Au2SbTe (space group Cm) by GGA-PBEsol -> unit cell volume (Z = 2) 185.8 Å³
TaRh₆Al₅ (space group #65) by r²SCAN -> unit cell volume (24 atoms) 331.9 Å³, volume per atom 13.83 Å³